We ran r²SCAN on CaB₄ in Pnma and found that its net moment per formula unit is 0.00 μB.

When PbBAsO5 in P31 is calculated with HSE, the magnetic moment is 0.00 μB per formula unit.

We ran HSE on Rb2AgBiBr6 in Fm-3m and found that its total spin moment is 0.00 μB per formula unit.

When TaCrO₄ in I4₁md is calculated with HSE (remark: the magnetic order is undecided), the total magnetic moment is 0.00 μB per formula unit.

When UB₁₂ in Fm3̄m is calculated with r²SCAN, the total spin moment per formula unit is 0.00 μB.

When RuLa₂LiO₆ in P4₂/n is calculated with r²SCAN, the net moment per formula unit is 0.00 μB.

We ran LDA on Ni₂YB₂ in I4/mmm and found that its net magnetic moment is 0.00 μB per formula unit.

When CuCo₂ in I4/mmm is calculated with OFR2 (remark: another spin order may be lower), the magnetic moment is 3.21 μB/formula unit.

When Mo₇La₇O₃₀ in R3̄ is calculated with r2SCAN+U (remark: the magnetic order is undecided), the total magnetic moment is 3.00 μB per formula unit.

When AgFeClBr3 in P1 is calculated with GGA-PBEsol, the net magnetic moment is 0.00 μB/formula unit.

When FeAgO₂ in I4̄2d is calculated with r2SCAN+U, the total magnetic moment is 0.00 μB per formula unit.

When La₂SmO₄Br in P4/mmm is calculated with HISS (remark: another spin order may be lower), the total magnetic moment is 5.00 μB/formula unit.

We ran r²SCAN on Ru₈Zn₂Bi₆O₂₇ in C2 and found that its net moment per formula unit is 0.04 μB.

When Nd2PdO4 in I4/mmm is calculated with AM05+U (remark: other calculations of this phase find no net moment), the total magnetic moment is 5.94 μB/formula unit.

We ran r2SCAN+U on CaYNiTaO6 in Pc and found that its magnetic moment is 0.00 μB per formula unit.

We ran r²SCAN on Al₂Pd₂La in I4/mmm and found that its total magnetic moment is 0.00 μB/formula unit.